Simulation summary

When Se₄₄Ge₃₂S₂₄ glass is calculated with r2SCAN+rVV10 (remark: a learned potential made the glass), the mass per unit volume is 3.69 g cm⁻³.

When Y₃NiGe₃ (C2/m, no. 12) is calculated with r2SCAN, the formation enthalpy is -0.91 eV atom⁻¹.